* PbSi3C4 in Pmm2: PET-MAD-S 1.6 (machine-learned potential) conventional cell volume (8 atoms) 96.50 Å³
* Co2SbO6 in P-31m: DFT (r2SCAN) unit cell volume 84.76 Å³, number of formula units Z 1, volume per atom 9.417 Å³
* Sc6CoIn2 intermetallic in P-62m: DFT (r2SCAN) unit cell volume 199.3 Å³, number of atoms in the cell 9, volume per atom 22.15 Å³
* PbGd12In3O24 in R-3: DFT (r2SCAN) unit cell volume (hexagonal axes) 1836 Å³, number of formula units Z 3
* ilmenite-type calcium stannate: r2SCAN+rVV10+SOC unit cell volume (hexagonal axes, 30 atoms) 397.4 Å³
* TiSiC2 in P63mc: PET-OMAD-S (machine-learned potential) unit cell volume (Z = 2) 93.08 Å³
* WNa5SbS8 in P-4: DFT (r2SCAN) unit cell volume 369.8 Å³, number of formula units Z 1
* GeN2S2O8F6 in P21/c: rev-vdW-DF2 cell volume V (38 atoms) 501.2 Å³
* zincblende gallium phosphide: DFT (PBE) cell volume V (8 atoms) 170.4 Å³, volume per atom 21.30 Å³
* HgCa2NP in P4/mmm: hybrid DFT (HSE06) volume of the unit cell 99.14 Å³, number of formula units Z 1
* Ni6Pt5PdFe2Mn2 in Fmm2: PET-OMat-S (machine-learned potential) cell volume 843.7 Å³, number of formula units Z 4
* SrTl intermetallic in Pm-3m: PET-OMat-S (machine-learned potential) unit cell volume (Z = 1) 69.70 Å³
* Lu4Pt4AlGa intermetallic in C2/m: hybrid DFT (HSE06) unit cell volume 399.3 Å³, number of atoms in the cell 20, volume per atom 19.96 Å³
* SrLa2ZnO5 (strontium lanthanum zinc oxide) in I4/mcm: DFT (r2SCAN) unit cell volume (36 atoms) 533.4 Å³
* La3ZnN (lanthanum zinc nitride) in P4/mmm: WC cell volume V (5 atoms) 117.8 Å³, volume per atom 23.56 Å³
* MoRh2Cu in I4/mmm: DFT (r2SCAN) cell volume V (Z = 2) 108.8 Å³, volume per atom 13.60 Å³
* BaNbReO7 (barium niobium rhenium oxide) in R-3: DFT (r2SCAN) volume of the conventional unit cell (hexagonal axes) 934.2 Å³, number of formula units Z 6, volume per atom 15.57 Å³
* D019 Fe3Ge in P63/mmc: DFT (r2SCAN) conventional cell volume 98.16 Å³, number of formula units Z 2, volume per atom 12.27 Å³
* manganese(II) oxide (MnO) in I-4m2: DFT (LDA) unit cell volume (Z = 2) 45.18 Å³
* TiCrB4 (titanium chromium boride) in P6/mmm: MS-PBEl unit cell volume (Z = 2) 96.16 Å³
* YPd in Cmcm: MACE-MPA-0 (machine-learned potential) unit cell volume (8 atoms) 183.1 Å³, volume per atom 22.89 Å³
* SrMg2Ge2 (strontium magnesium germanide) in I4/mmm: DFT (r2SCAN) conventional cell volume (Z = 2) 233.7 Å³
* ZnNa2SiS4 in Pc: HSEsol conventional cell volume 353.1 Å³, number of formula units Z 2
* ZrNb2Al4 intermetallic in I4/mmm: DFT (PBEsol) unit-cell volume 242.1 Å³, number of formula units Z 2